DFT results

Cs3RbNa2As2 (P3m1) by r2SCAN+rVV10 -> elastic shear modulus 8.5 GPa, tensile modulus 21.4 GPa, Poisson's ratio (μ) 0.26, mass density 3.71 g/cm^3, bulk modulus of elasticity 14.1 GPa, universal anisotropy 0.47